DFT results

r²SCAN+rVV10 gives Ag<sub>2</sub>ZnGeTe<sub>4</sub> (I-4) a total spin moment of 0.00 μB per formula unit.
r2SCAN predicts that Sr<sub>2</sub>Sc<sub>2</sub>O<sub>5</sub> (Cmcm) has a total spin moment of 0.00 μB per formula unit.
HSEsol gives strontium nitride fluoride (R-3m) a total spin moment of 0.00 μB per formula unit.
r2SCAN predicts that NaAgCr<sub>3</sub>O<sub>7</sub> (Fmmm) (remark: another spin order may be lower) has a total spin moment of 6.0 μB per formula unit.
r²SCAN+rVV10 predicts that Ge<sub>2</sub>As (R-3m) has a total spin moment of 0.00 μB per formula unit.
r²SCAN+rVV10 predicts that HfSnSe4 (P2/c) has a total spin moment of 0.00 μB per formula unit.
r2SCAN predicts that YPtZn<sub>2</sub> (Pnma) has a total spin moment of 0.00 μB per formula unit.
PBEsol predicts that Mn3AlTe6 (Pm) has a total spin moment of 9.69 μB per formula unit.